Calculated properties

Within r2SCAN+rVV10, vacancy-ordered double perovskite Rb2PdCl6 (space group Fm-3m) is found to have a Pd–Cl nearest-neighbor distance of 2.33 angstrom and a Rb–Cl nearest-neighbor distance of 3.46 angstrom. Within DFT-r2SCAN, ScPd9Sb2 (space group P4/mmm) is found to have a shortest Pd–Pd distance of 2.81 angstrom, a Pd–Sb nearest-neighbor distance of 2.81 angstrom and a Sc–Pd nearest-neighbor distance of 2.82 angstrom. Within r2SCAN+U+rVV10, Na$_2$MnSnI$_6$ (space group R3, no. 146) is found to have a Mn–I nearest-neighbor distance of 2.89 angstrom, a Na–I nearest-neighbor distance of 3.11 angstrom and a Sn–I nearest-neighbor distance of 3.12 angstrom. Within DFT-r2SCAN, ZrSiO4 (space group I41/amd) is found to have a Si–O nearest-neighbor distance of 1.62 angstrom and a Zr–O nearest-neighbor distance of 2.14 angstrom. Sr2PoBr2 (space group P-3m1) was studied in r2SCAN+rVV10, where its Sr–Br nearest-neighbor distance equals 3.09 angstrom and its Sr–Po nearest-neighbor distance equals 3.45 angstrom. Within DFT-r2SCAN, Ca2Au2Ga (space group Immm) is found to have an Au–Ga nearest-neighbor distance of 2.68 angstrom and a Ca–Au nearest-neighbor distance of 3.12 angstrom. Within r2SCAN+U+rVV10, TlNiRuCl$_6$ (space group P312, no. 149) is found to have a Ru–Cl nearest-neighbor distance of 2.36 angstrom, a Ni–Cl nearest-neighbor distance of 2.40 angstrom and a Tl–Cl nearest-neighbor distance of 3.13 angstrom. Within DFT-r2SCAN, Y$_3$Fe$_8$Co (space group R$\bar{3}$m, no. 166) is found to have a shortest Fe–Fe distance of 2.46 angstrom, a Fe–Co nearest-neighbor distance of 2.55 angstrom and an Y–Fe nearest-neighbor distance of 2.98 angstrom. Within r2SCAN+rVV10, Ta$_2$PtSe$_2$S$_4$ (space group C2/m, no. 12) is found to have a Pt–S nearest-neighbor distance of 2.34 angstrom, a Pt–Se nearest-neighbor distance of 2.46 angstrom and a Ta–S nearest-neighbor distance of 2.48 angstrom. GaCrSnO$_6$ (space group P4$_2$nm, no. 102) was studied in DFT-r2SCAN, where its Cr–O nearest-neighbor distance equals 1.85 angstrom, its Ga–O nearest-neighbor distance equals 1.96 angstrom and its Sn–O nearest-neighbor distance equals 2.03 angstrom. Within DFT-r2SCAN, ordered CaGa$_{0.5}$Al$_{3.5}$ (space group P4mm, no. 99) is found to have a Ga–Al nearest-neighbor distance of 2.48 angstrom, a shortest Al–Al distance of 2.55 angstrom, a Ca–Ga nearest-neighbor distance of 3.29 angstrom and a Ca–Al nearest-neighbor distance of 3.30 angstrom. Within r2SCAN+rVV10, C$_{12}$H$_{34}$B$_{12}$N$_4$ (space group P$\bar{1}$, no. 2) is found to have a C–H nearest-neighbor distance of 1.08 angstrom, a H–B nearest-neighbor distance of 1.20 angstrom and a C–N nearest-neighbor distance of 1.33 angstrom.